Calculated properties

LiFeCr4O8 (F-43m), at 300 K
functional: r2SCAN+U
frequency below which phonons contribute 50% of κ_L: 85 1/cm
frequency below which phonons contribute 90% of κ_L: 197 1/cm

AlCa₂O₆Pd (P2₁/c, #14)
functional: r2SCAN meta-GGA
color coordinate L*: 58
CIE 1976 a* coordinate: -1
CIE 1976 b* coordinate: -9
chroma C*: 9